orthorhombic AgSnIrS3 (silver tin iridium sulfide) (space group Cmcm, no. 63) by DFT (r2SCAN) => hull distance 84 meV/atom, E_coh per atom 4.07 eV atom⁻¹, total DOS at the Fermi energy 0.06 per eV per atom, bare electronic specific heat coefficient γ 0.84 mJ/(mol K²), crystallographic density Dx 6.76 g/cm³, E_form (SOC) -0.378 eV atom⁻¹